First-principles data

Task: estimate the DFT (PBEsol) result for orthorhombic FeCa<sub>3</sub>N<sub>3</sub> (Cmcm).
Answer: unit cell volume (Z = 4) 410.3 Å³

Task: estimate the DFT (PBEsol) result for Fe6AlGaB (P-6).
Answer: unit cell volume 98.68 Å³ and number of formula units Z 1

Task: estimate the r2SCAN meta-GGA result for PdAlO2 (R-3m).
Answer: unit cell volume (hexagonal axes) 124.3 Å³, number of atoms in the cell 12 and volume per atom 10.36 Å³

Task: estimate the SevenNet-l3i5 (machine-learned potential) result for monoclinic ordered AlGaS<sub>0.5</sub>Te<sub>2.5</sub> (Cm).
Answer: unit cell volume (20 atoms) 628.2 Å³

Task: estimate the rVV10 result for Cu2O (Pn-3m).
Answer: unit cell volume 80.65 Å³ and number of atoms in the cell 6

Task: estimate the r2SCAN+rVV10 result for MoF4 (Fddd).
Answer: unit cell volume (Z = 8) 452.4 Å³

Task: estimate the r2SCAN meta-GGA result for monoclinic Cu<sub>2</sub>SiO<sub>5</sub> (P2/c).
Answer: unit cell volume 170.4 Å³ and number of atoms in the cell 16

Q: What does r2SCAN meta-GGA give for orthorhombic RbB<sub>4</sub>CN<sub>3</sub> (Pmma)?
A: The unit cell volume is 256.5 Å³ and the number of atoms in the cell is 18.